DFT results

hexagonal zirconium indium tin nitride (Zr4InSnN2) (P-6m2) by DFT-r2SCAN (remark: metallic, and in good metals electrons carry most of the heat) → electronic thermal conductivity LσT at 300 K (Wiedemann–Franz) 24 W/mK, K/μ 1.78, compressional wave velocity 5.83 km s⁻¹, transverse elastic wave velocity vt 3.30 km s⁻¹, mean sound speed 3.67 km s⁻¹, Debye characteristic temperature 422 K, minimum lattice thermal conductivity κ_min 1.0 W/mK
triclinic strontium diselenite (P-1) by DFT-r2SCAN → electron density-of-states effective mass 5.4 m0, effective DOS Nc (T = 300 K) 3.2e+20 per cm³, CB1–CB2 separation 0.02 eV, hole effective mass mh* 7.0 m0, DOS effective mass m*_DOS (holes) 6.0 m0, Nv at 300 K 3.7e+20 per cm³
orthorhombic cesium strontium bromide (Cs2SrBr4) (Cmce) by r2SCAN+rVV10 → average QTAIM charge of Cs 0.86 e, average QTAIM charge of Sr 1.57 e, average QTAIM charge of Br -0.82 e
gallium(III) nitride, Sc_Ga-Sn_Ga pair by DFT-HSE06 → net magnetic moment of the defect with charge +1 0 μ_B
orthorhombic intermetallic Sr2Cu3 (Cmcm) by DFT-r2SCAN → formation energy from the elements -0.03 eV per atom
Al5SiAs4 (I-4) by DFT-r2SCAN → magnetization M 0.00 μ_B/atom
CuAu-ordered copper indium sulfide (P-4m2), Cu_i center, in the growth regime where the defect forms most readily by r2SCAN with HSE06 band edges → formation energy in the +1 charge state with the Fermi level at the valence band maximum 0.54 eV, formation energy in the 0 charge state with the Fermi level at the valence band maximum 1.66 eV
CsRb3Ag2Sb2 (Pm) by r2SCAN+rVV10 → energy above hull (E_hull) 5 meV per atom, crystal binding energy relative to isolated atoms 2.37 eV per atom, crystallographic density Dx 4.65 g/cm3, ΔEf with SOC -0.473 eV per atom
tetragonal Al2CS (I-42d), v_C center by r2SCAN with HSE06 band edges (remark: further charges may be stable) → trap level Et − Ev (2+/+) 1.64 eV, trap depth Ec − Et (2+/+) 0.89 eV, trap level Et − Ev (+/0) 2.00 eV, donor ionization energy (+/0) 0.52 eV
trigonal gallium tin selenide (GaSnSe3) (P-31m), (0001)-plane biaxial strain: +1.5%, cell clamped out of plane by mTASK → theoretical smallest direct gap 1.275 eV
monoclinic C4H12Cl2FeO4 (P21/c) by r2SCAN+rVV10 shifted to the HSE06 gap → refractive index for 589 nm light polarised at an angle of 55° to the a-axis 1.55, refractive index n for 589 nm light polarised at 26° to the c axis 1.57, refractive index nb at 589 nm 1.62
rhombohedral zinc(II) nitrate (R-3) by DFT-r2SCAN → electron Fröhlich parameter αe 10.6, αh 9.54, effective LO phonon energy ħω_LO 40 meV